First-principles data

At the r²SCAN shifted to the HSE06 gap level, Ba(O2)3 (C2/c) shows a calculated excess of the optical onset over the energy gap of 0.02 eV and a photon energy at which the direct absorption coefficient reaches 10 μm⁻¹ of 0.69 eV.
According to r²SCAN+rVV10, GeSe$_{2}$ (P-3m1, #164) has a ρ$_{calc}$ of 5.55 g cm⁻³, a decomposition energy (negative if stable) of 129 meV per atom, a crystal binding energy relative to isolated atoms of 3.33 eV/atom and a DOS at the Fermi level of 0.07 per eV per atom. Measurements on GeSe2 (amorphous) find a density of 4.16 g/cm³ (293 K). Measurements on GeSe2 (phase not stated) find a cohesive energy of 3.14 eV per atom (heats of formation).
According to DFT-r2SCAN, Ag$_{3}$Mg (P6$_{3}$/mmc, #194) has a ΔE$_{f}$ of -0.12 eV/atom.
According to r²SCAN + SOC, conduction electrons in BaGeN$_{2}$ (Cmce, #64) has a highest power factor normalised by the relaxation time at room temperature of 5.6 ×10¹⁰ W/(m K² s), a highest power factor normalised by the relaxation time at 600 K of 16 ×10¹⁰ W/(m K² s) and a highest power factor normalised by the relaxation time at 900 K of 26 ×10¹⁰ W/(m K² s).
According to HSEsol, NaS$_{2}$Sm (R-3m, #166) (remark: 4f moments left out) has a magnetic moment of 0.00 μB/atom.
At the DFT-r2SCAN level, Be on the Zn site (site 2 of 3) in 6H-SZn (on 1 of 18 sublattice sites) shows a substitution energy of -0.31 eV.
At the DFT-r2SCAN level, AsCoZn (P4/nmm, #129) shows an average Bader volume per Co atom of 11.1 Å3, an average Bader volume per Zn atom of 12.4 Å3 and an average Bader volume per As atom of 18.9 Å3.
At the r²SCAN+rVV10 level, Ba2Pt4SnBi3 (P-4m2) shows a wavelength of the dip in R(λ) of 740 nm and a reflectivity at the dip wavelength of 52 %.
At the DFT-HSE06 level, Co$_{4}$Si (I4/m, #87) (-1.5% strain along [001], no Poisson relaxation) shows a density of states N(E) averaged over approximately E$_{F}$ ± 0.2 eV of 0.233 states/eV per atom, a near-E$_{F}$ spin polarization of 15.43 %, a largest single-site spin moment (m$_{max}$) of 1.808 Bohr magnetons, a strain energy E$_{s}$ of 1.721 meV per atom and a stress along the uniaxial loading direction (positive for tension) of -3.210 GPa.
At the r²SCAN+rVV10 level, AsNbS$_{5}$ (P-1, #2) shows a ΔE$_{f}$ of -0.58 eV/atom.
According to DFT-r2SCAN, Co$_{2}$Hf$_{3}$Rh (P4/mmm, #123) has an interband ε$_{2}$ at 0.5 eV of 55, an interband ε$_{2}$ at 0.75 eV of 33, an interband ε$_{2}$ at 1 eV of 24, an interband ε$_{2}$ at 1.25 eV of 16, an interband ε$_{2}$ at 1.5 eV of 13 and an interband ε$_{2}$ at 2 eV of 13.
At the DFT-r2SCAN level, Ba2PtGe (P21/m) shows an optical dielectric constant (real part, 633 nm) of 4.3 and an ε$_{2}$ at 633 nm of 10.
According to r²SCAN+rVV10, Ba$_{2}$MnPuSe$_{5}$ (Cmc2$_{1}$, #36) has a calculated band gap E$_{g}$ of the nonmetallic spin channel of 2.41 eV.
According to r²SCAN + SOC, Ni2Zn (C2/m) has a magnetocrystalline anisotropy K of 0.43 MJ/m³, an E$_{MAE}$ of 0.060 meV per magnetic atom, an anisotropy field of 5.0 T, a dimensionless magnetic hardness (κ) of 3.38, an upper limit of the energy product of 9 kJ/m³ and a spin magnetization μ₀M of 0.22 T.
According to r²SCAN+U, CaFeO$_{7}$P$_{2}$ (P2$_{1}$/c, #14) has a V/N of 12.2 Å³ per atom.
According to optPBE-vdW, NiPt$_{2}$Zr (P4/mmm, #123) has a bulk modulus B of 199 GPa.